Simulation summary

| Crystal | Space group | Theory | Remark | Result |
|---|---|---|---|---|
| Sr3LaScN4 | P21/c | r2SCAN meta-GGA | - | unit cell volume (36 atoms) 695.9 Å³; volume per atom 19.33 Å³ |
| intermetallic NbMoW12Al2 | C2/m | DFT (PBEsol) | - | volume of the unit cell 499.7 Å³; number of formula units Z 2 |
| intermetallic Ag2Al | Cmmm | vdW-DF2 | - | volume of the unit cell (Z = 4) 226.1 Å³; volume per atom 18.84 Å³ |
| Mo4AlCrN6 | R3 | MS2 | - | conventional cell volume (hexagonal axes) 340.1 Å³; number of atoms in the cell 36 |
| half-Heusler BiCoZr | - | DFT (PBEsol) | - | volume of the conventional unit cell (Z = 4) 231.5 Å³ |
| GaAlSb2 | Cm | PET-MAD-S 1.6 (machine-learned potential) | - | unit cell volume 467.7 Å³; number of atoms in the cell 16 |
| Ba2ISb | P3m1 | DFT (PBEsol) | - | volume of the unit cell (Z = 1) 202.6 Å³ |
| barium calcium oxide Ba7CaO8 | Fm-3m | r2SCAN meta-GGA | - | volume of the unit cell 1305 Å³; number of formula units Z 4; volume per atom 20.39 Å³ |
| Ag5Au2 | I4/mmm | DFT (PBEsol) | - | volume of the conventional unit cell (14 atoms) 234.3 Å³ |
| CdHgS3SeZn2 | Pm | DFT (PBEsol) | - | unit-cell volume 181.6 Å³; number of formula units Z 1 |
| intermetallic ZnIn2 | I4/mcm | PET-OMAD-S (machine-learned potential) | - | conventional cell volume (12 atoms) 258.1 Å³ |
| intermetallic FeMn | Pmma | r2SCAN meta-GGA | doubtful | unit-cell volume (Z = 2) 40.47 Å³; volume per atom 10.12 Å³ |
| C21H12OS2 | P2/c | rVV10 | - | unit cell volume 740.0 Å³; number of atoms in the cell 72; volume per atom 10.28 Å³ |
| intermetallic Cu6Sn | R-3m | SevenNet-0 (machine-learned potential) | - | conventional cell volume (hexagonal axes) 282.0 Å³; number of atoms in the cell 21 |
| Lu3O4S3Sc | Amm2 | DFT (PBEsol) | - | unit cell volume (22 atoms) 331.6 Å³ |
| zinc aluminum chromium sulfide ZnAlCrS4 | Imma | PET-OMat-S (machine-learned potential) | - | unit cell volume (28 atoms) 507.9 Å³; volume per atom 18.14 Å³ |
| Ca4F4SSe | Cmmm | PET-MAD-S 1.6+D3(BJ) (machine-learned potential) | - | volume of the conventional unit cell (Z = 2) 337.6 Å³ |
| Cs4O6SSe | P3m1 | HSE06 hybrid DFT | - | unit-cell volume 297.8 Å³; number of formula units Z 1 |
| GaAlBAs3 | Imm2 | DFT (PBEsol) | - | unit-cell volume 234.3 Å³; number of atoms in the cell 12 |
| sodium silver fluoride NaAgF2 | P2_1/m | DFT (PBEsol) | - | cell volume (8 atoms) 106.2 Å³ |
| K2SiH6 | P-3m1 | r2SCAN+D3(BJ) | - | conventional cell volume 106.1 Å³; number of atoms in the cell 9; volume per atom 11.79 Å³ |
| Sc3InN4 | R-3m | r2SCAN meta-GGA | - | cell volume V (hexagonal axes) 282.7 Å³; number of atoms in the cell 24 |
| intermetallic CaPtLi2 | P4/mmm | DFT (PBEsol) | - | unit cell volume (Z = 1) 75.13 Å³ |
| D022 Al3V | - | PET-OMATPES (a learned potential that was trained on r2SCAN), at its own relaxed structure and not DFT's | - | cell volume V 115.5 Å³; number of formula units Z 2; volume per atom 14.44 Å³ |